film of rhombohedral RbLaO₂(0001) on orthorhombic CaBr₂(010), fit 2 / r2SCAN+rVV10 with HSE06 band edges / VBO (film − the substrate): 4.73 eV / CBO (film − the substrate): 3.59 eV